{"compound": "VCo4Ni15", "space_group": "P4/mmm", "method": "r2SCAN", "unit cell volume (Z = 1) [Å³]": 214.2, "volume per atom [Å³]": 10.71}
{"compound": "Ra2PbMoO6", "space_group": "R-3", "method": "r2SCAN", "unit cell volume (hexagonal axes) [Å³]": 499.5, "number of formula units Z": 3}
{"compound": "RuPt4Pd3", "space_group": "I4/mmm", "method": "r2SCAN", "unit cell volume (Z = 2) [Å³]": 238.1}
{"compound": "ScNb2Ga2", "space_group": "P4/mbm", "method": "r2SCAN", "unit cell volume [Å³]": 176.3, "number of atoms in the cell": 10}